Computed values

Compound; Space group; Functional; Remark; Result
tetragonal LiNiO2 (lithium nickelate); P-4m2; DFT (PBEsol); -; "conventional cell volume 78.14 Å³; number of atoms in the cell 8"
orthorhombic YNi; Cmcm; HSE06 hybrid DFT; doubtful: it relaxed to a cell whose proportions differ from the given one's by over 8%; conventional cell volume (8 atoms) 159.9 Å³
monoclinic Li3Pd4In4; Pm; r2SCAN+rVV10; -; "conventional cell volume 190.3 Å³; number of formula units Z 1"
monoclinic LuCuSe2; P2/m; r2SCAN meta-GGA; -; conventional cell volume (8 atoms) 178.2 Å³